MgRuCoSi (F-43m, No. 216); PET-OMat-S (machine-learned potential); cell volume V (Z = 4): 201.6 Å³
Sn6C5Ge (P3m1, No. 156); DFT (LDA); volume of the conventional unit cell: 201.3 Å³; number of formula units Z: 1; volume per atom: 16.78 Å³
Y2S2Te (Immm, No. 71); DFT (LDA); volume of the unit cell: 282.3 Å³; number of formula units Z: 2; volume per atom: 28.23 Å³
CsRb2LaI6 (R3, No. 146); r2SCAN+rVV10; volume of the conventional unit cell (hexagonal axes, 30 atoms): 1607 Å³; volume per atom: 53.57 Å³
CoNi2Pd2 (R3m); DFT-PBEsol; unit cell volume (hexagonal axes): 184.5 Å³; number of atoms in the cell: 15
Ag4SO (P-43m, No. 215); BLYP; unit cell volume: 144.7 Å³; number of atoms in the cell: 6; volume per atom: 24.12 Å³
CdY2SiO6 (R-3); hybrid DFT (HSE06); volume of the conventional unit cell (hexagonal axes): 348.6 Å³; number of atoms in the cell: 30
AgNi2Au2Sn (Imm2, No. 44); WC; cell volume V: 196.4 Å³; number of formula units Z: 2; volume per atom: 16.36 Å³
YCu4Al8 (I4/mmm, No. 139); PET-OMat-S (machine-learned potential); unit-cell volume (Z = 2): 397.6 Å³
Hf2ZrTiN4 (I-4m2, No. 119); RPBE; unit-cell volume: 185.0 Å³; number of formula units Z: 2
KGeO2H (Cmcm, No. 63); vdW-DF-cx; volume of the conventional unit cell (Z = 4): 325.8 Å³
Y2Ga3Al3 (Pmmm, No. 47); DFT (r2SCAN); cell volume V: 152.3 Å³; number of formula units Z: 1